PBEsol gives KU2S6 (#71) (remark: doubtful: the k-mesh, or the interpolation on it, may be too coarse; another spin order may be lower) a net magnetic moment of 3.50 μB/formula unit.
r2SCAN gives Dy4Te3S4 (#12) (remark: 4f moments left out) a net magnetic moment of 0.00 μB per formula unit.
HSE06 gives Sr3Al2P4 (#15) a magnetic moment of 0.00 μB per formula unit.
r2SCAN gives KCoS2 (C2/c) a magnetic moment of 0.5 μB per formula unit.
vdW-DF-cx gives BiSbSeS2 (#62) a total spin moment of 0.00 μB/formula unit.
r²SCAN+rVV10 gives Mg2ThBr6 (#156) a net moment m per formula unit of 0.00 μB.
HSE12 gives Co2Ag3Cu3 (C2/m) (remark: another spin order may be lower) a total moment μ_tot of 3.93 μB per formula unit.
r²SCAN+rVV10 gives Rb3YCl6 (P42/m) a magnetic moment per formula unit of 0.00 μB.
TM predicts that TiCrAl6 (#123) has a magnetic moment of 1.80 μB/formula unit.
r²SCAN+rVV10 gives Tl2Ti2O7 (#227) a magnetic moment per formula unit of 0.00 μB.
AM05 gives CrCo2 (#71) (remark: another spin order may be lower) a net moment m per formula unit of 0.88 μB.
r2SCAN gives LaZrPN4 (P21/m) a total magnetic moment per formula unit of 0.00 μB.
r2SCAN gives Ni2GaAl (#225) a magnetic moment of 0.00 μB per formula unit.
r²SCAN+rVV10 gives Cd4TeSeS2 (I-42m) a net moment m per formula unit of 0.00 μB.
r2SCAN predicts that KNdW2O8 (#82) (remark: 4f moments left out) has a magnetic moment of 0.00 μB/formula unit.
r2SCAN predicts that Zr4C3O (#12) has a magnetic moment per formula unit of 0.00 μB.